Calculated properties

triclinic C10H11NO2S (#2); r²SCAN; r2SCAN gap without the coupling 3.59 eV
NbO2F (P-1); r²SCAN; r2SCAN gap without the coupling 1.84 eV [experimental value: NbO2F (ReO3 type, Pm-3m): optical gap = 3.1 eV (diffuse reflectance)]
orthorhombic ZnBiCsTe3 (#63); r²SCAN; r2SCAN gap without the coupling 0.65 eV
monoclinic Zn8Y2Ba2O13 (#8); r²SCAN; r2SCAN gap without the coupling 2.08 eV